PuCCl (space group C2/m); r2SCAN+rVV10; mean Pu Bader volume 19.0 Å³; mean C Bader volume 12.1 Å³; mean Cl Bader volume 28.9 Å³
tetragonal Ni9ZnSi2 (space group P4/mmm); r²SCAN (remark: metallic, and in good metals electrons carry most of the heat); bulk modulus divided by modulus of rigidity 2.06; longitudinal speed of sound 6.57 km/s; S-wave velocity V_S 3.57 km/s; mean sound velocity v_m 3.98 km/s; Debye temperature 539 K; amorphous limit of the lattice thermal conductivity 1.6 W/mK
orthorhombic MnCrSb2O8 (space group Cmmm); r2SCAN+U; absolute value of the spin moment μ_S at the Mn site (SOC included) 3.38 μB; absolute value of the spin moment μ_S at the Cr site (SOC included) 2.42 μB
orthorhombic Er3FeGe3 (space group Cmcm); r²SCAN; rigidity modulus 60.4 GPa; E 149 GPa; Poisson ratio (ν) 0.23; ρ_calc 9.01 g/cc; bulk modulus (K) 91.3 GPa; elastic anisotropy (universal index) 0.15
B2 TiNi (space group Pm-3m); optB86b-vdW; bulk modulus B 171 GPa; vs experiment: bulk modulus = 140 GPa (B2)
wurtzite aluminum nitride, B_Al-B_Al complex; r²SCAN; E(d = 4.37 Å) − E(nearest pair) for q = 0 (lowest found) -0.13 eV
orthorhombic SrPdO3 (space group Cmcm), at 600 K; r²SCAN; single-grain lattice thermal conductivity κ_l (a axis, 100 nm grain) 14 W/mK; b-axis κ_ph within one 100 nm crystallite 4.3 W/mK; lattice contribution to the thermal conductivity along c within one grain of size 100 nm 7.3 W/mK
orthorhombic ScZrIr2Ga4 (space group Amm2); r²SCAN; R(450 nm) 48 %; R(550 nm) 48 %; R(633 nm) 56 %; R(650 nm) 57 %
rhombohedral RuNi3Si4 (space group R3), Bi_Si (next to 6 Ni, 1 Ru and 6 Si), 1 in 16; PET-OMat-S (machine-learned potential); ΔE_sub 3.3 eV
Ag2SeO4(001) grown on Ba2ZrO4(001); r2SCAN+rVV10; W_sep 0.659 J/m2; shortest film–substrate distance 2.11 Å; dipole potential step across the interface 1.69 eV
monoclinic Mg2NiN2 (space group C2/m), +3% biaxial strain in the (001) plane; r2SCAN+rVV10; cell volume per atom 12 Å3/atom
orthorhombic WSi2C3 (space group Imm2); PET-OMat-S (machine-learned potential); lowest q = 0 optical phonon frequency ν_opt (minus sign if imaginary) 146.0 cm-1